Simulation summary

CH₂ClF [P2₁], at 2 GPa by rVV10 -> softest optical mode frequency at q = 0 (negative if unstable) 78.57 cm^-1
Au₂WNb [Pmmm] by PBEsol -> softest optical mode frequency at q = 0 (negative if unstable) 79.21 cm^-1
Mg₃Se₂Te [Imm2] by PBEsol -> softest optical mode frequency at q = 0 (negative if unstable) 55.59 cm^-1, mean clamped-ion dielectric constant 5.120, directionally averaged long-wavelength refractive index 2.263
InP, -1% (110) biaxial strain by LDA -> softest optical mode frequency at q = 0 (negative if unstable) 310.9 cm^-1
In₄AgNi [P4/mmm] by LDA -> softest optical mode frequency at q = 0 (negative if unstable) 78.12 cm^-1
beta-BeO, at 2.5 GPa by r2SCAN -> softest optical mode frequency at q = 0 (negative if unstable) 183.5 cm^-1, mean κ_lat (T = 300 K) 207.8 W/(m·K), lattice contribution to the thermal conductivity normal to the c axis at room temperature 162.5 W/(m·K), phonon thermal conductivity along the c-axis at room temperature 298.4 W/(m·K), average lattice thermal conductivity of the isotopically pure crystal at room temperature 209.8 W/(m·K) [expt.: BeO (P63mc) at ambient pressure: thermal conductivity = 260 W/(m K) (ceramic, 293 K); BeO (bromellite, P63mc) at ambient pressure: thermal conductivity = 370 W/(m K) (in the basal plane); BeO (wurtzite, P63mc) at ambient pressure: thermal conductivity = 260 W/(m K)]
ordered Mg₀.₅Zn₀.₅Sc [Fm3̄m] by SevenNet-l3i5 (machine-learned potential) -> softest optical mode frequency at q = 0 (negative if unstable) 71.74 cm^-1
Al₂Zn₂La [I4/mmm] by PET-OMat-S (machine-learned potential) -> softest optical mode frequency at q = 0 (negative if unstable) 95.87 cm^-1